First-principles data

* Cs2TaF2Br4 in C2/m, (110) surface, 12.2 Å film: DFT-r2SCAN density of states within about 0.2 eV of the Fermi level 0.550 states/eV per atom